Calculated properties

- ZnRuS4 in P2_1/c, No. 14: Meep, on r2SCAN with the gap of HSE06 efficiency of one zone of a flat lens at a wavelength of 633 nm 69 %